With AMSET without the carriers' screening of phonons (r2SCAN's bands fitted to HSE06's, with spin-orbit coupling), we obtain for ThIrSb in No. 216 (temperature: 900, bands: hse06, carriers: holes, doping: 19) an AMSET-predicted Seebeck coefficient α at nh = 10¹⁹ cm⁻³ and T = 900 K of 539 uV/K, a p-type PF_max (AMSET, 900 K) of 95.9 μW/(cm K²), a p-type PF_max (AMSET, best axis, 900 K) of 95.9 μW/(cm K²), a ratio of the maximum p-type power factor along the best axis to the worst-axis power factor at the same carrier concentration (AMSET, 900 K) of 1.0 and a figure of merit zT at 900 K and optimal hole doping, using an assumed value of κl of 2.50. With AMSET without the carriers' screening of phonons (r2SCAN's bands fitted to HSE06's, with spin-orbit coupling), we obtain for Cd2Te3O8 in No. 15 (temperature: 900, bands: hse06, carriers: holes, doping: 19) an AMSET-predicted Seebeck coefficient α at nh = 10¹⁹ cm⁻³ and T = 900 K of 603 uV/K, a p-type PF_max (AMSET, 900 K) of 0.8 μW/(cm K²), a p-type PF_max (AMSET, best axis, 900 K) of 1.0 μW/(cm K²), a ratio of the maximum p-type power factor along the best axis to the worst-axis power factor at the same carrier concentration (AMSET, 900 K) of 1.7 and a figure of merit zT at 900 K and optimal hole doping, using an assumed value of κl of 0.07.